DFT results

monoclinic NaO8S2Tm in #11, (010) slab, film 3.4 angstroms in thickness | HSE06 | surface ionisation energy: 8.3 eV
hexagonal Sc3GaO (scandium gallium oxide) in #194 | r2SCAN | intraband plasma frequency: 2.62 eV | rms Fermi velocity ⟨v_F²⟩^(1/2): 2.65 ×10⁵ m/s | electrical resistivity times electron MFP: 21.1 ×10⁻¹⁶ Ω m² | smallest intraband plasma frequency: 2.51 eV | ħω_p (max): 2.82 eV | ρλ product along the best axis: 18.7 ×10⁻¹⁶ Ω m²
monoclinic RbTlMgCl4 (rubidium thallium magnesium chloride) in #11 | r²SCAN+rVV10 | theoretical minimum vertical gap between the valence and conduction bands: 4.28 eV | theoretical band gap including spin-orbit coupling: 3.95 eV
monoclinic ordered Cs0.5Rb0.5AtO3 in #6 | r²SCAN shifted to the HSE06 gap | direct absorption onset at α = 1 μm⁻¹: 2.87 eV | theoretical absorption onset relative to the band gap: 0.07 eV | direct absorption onset at α = 10 μm⁻¹: 3.54 eV | direct optical absorption coefficient α at λ = 589 nm: 0.00 per μm | ideal solar cell efficiency for a 0.5 μm thick absorber with direct absorption only: 6.1 %